First-principles data

| formula | space group | system | theory | remark | result |
|---|---|---|---|---|---|
| titanite-type CaAlTaO5 | - | Tb substitutional on Ca | r2SCAN with HSE06 band edges | further charges may be stable | number of unpaired electrons outside 4f shells in charge state +1 0.00; number of unpaired electrons outside 4f shells in charge state 0 1 |
| K6Si2O7 | P21/c | Tb on K's site, site 4e at 0.29 0.53 0.05 | r2SCAN with HSE06 band edges | further charges may be stable | number of unpaired electrons outside 4f shells in charge state +2 0.00; number of unpaired electrons outside 4f shells in charge state +1 1 |
| La3GaO6 | Cmc21, orthorhombic | Dy substitutional on La, Wyckoff site 8b, x = 0.19, y = 0.39, z = 0.04 | r2SCAN with HSE06 band edges | further charges may be stable | number of unpaired electrons outside 4f shells in charge state +2 0.00; number of unpaired electrons outside 4f shells in charge state +1 1; number of unpaired electrons outside 4f shells in charge state 0 0.00 |
| Cu2MgSiTe4 | I-42m, tetragonal | Ho substitutional on Cu | r2SCAN+rVV10 with HSE06 band edges | further charges may be stable | number of unpaired electrons outside 4f shells in charge state +2 0.00; number of unpaired electrons outside 4f shells in charge state +1 1; number of unpaired electrons outside 4f shells in charge state 0 0.00 |
| NaLi3SiO4 | I41/a | Tm on Na's site | r2SCAN with HSE06 band edges | further charges may be stable | number of unpaired electrons outside 4f shells in charge state +2 0.00; number of unpaired electrons outside 4f shells in charge state +1 1; number of unpaired electrons outside 4f shells in charge state 0 0.00 |
| YScO3 | Ibca, orthorhombic | Pm substitutional on Y, site multiplicity 8, Wyckoff letter e, coordinates 0 0.25 0.04 | r2SCAN with HSE06 band edges | further charges may be stable | number of unpaired electrons outside 4f shells in charge state 0 0.00; number of unpaired electrons outside 4f shells in charge state -1 1; number of unpaired electrons outside 4f shells in charge state -2 0.00 |
| double perovskite Sr2DyNbO6 | - | Zr substitutional on Dy | r2SCAN with HSE06 band edges | further charges may be stable | number of unpaired electrons outside 4f shells in charge state +1 0.00; number of unpaired electrons outside 4f shells in charge state 0 1 |
| cubic Dy2O3 | - | Zr substitutional on Dy, 8a (0, 0, 0) | r2SCAN with HSE06 band edges | further charges may be stable | number of unpaired electrons outside 4f shells in charge state +1 0.00; number of unpaired electrons outside 4f shells in charge state 0 1 |
| LiBeN | P21/c | Gd on Li's site | r2SCAN with HSE06 band edges | further charges may be stable | number of unpaired electrons outside 4f shells in charge state +2 0.00; number of unpaired electrons outside 4f shells in charge state +1 1 |
| Pr2O2Te | I4/mmm, tetragonal | native Pr interstitial | r2SCAN with HSE06 band edges | - | number of unpaired electrons outside 4f shells in charge state +3 0.00; number of unpaired electrons outside 4f shells in charge state +2 1; number of unpaired electrons outside 4f shells in charge state +1 2; number of unpaired electrons outside 4f shells in charge state -1 2 |
| La4SiO8 | Pnma, orthorhombic | Nd substitutional on La, Wyckoff site 4c, atomic coordinates 0.01, 0.25, 0.01 | r2SCAN with HSE06 band edges | further charges may be stable | number of unpaired electrons outside 4f shells in charge state 0 0.00; number of unpaired electrons outside 4f shells in charge state -1 1; number of unpaired electrons outside 4f shells in charge state -2 0.00 |